Crystal & Symmetry & System & Theory & Remark & Result \\
\hline
tetragonal Cu2Ni3Co & P4mm, #99 & (110) slab, 5.2 Å film & GAM & doubtful: it includes the strain energy of another functional's geometry & surface energy 2.01 J/m² \\
triclinic C9H13EuN4O9 & P-1, #2 & - & r²SCAN+rVV10 & - & mean Bader charge (Eu) 2.25 e; mean Bader charge (C) 0.49 e; mean Bader charge (O) -1.27 e; mean Bader charge (N) -0.46 e; mean Bader charge (H) 0.51 e \\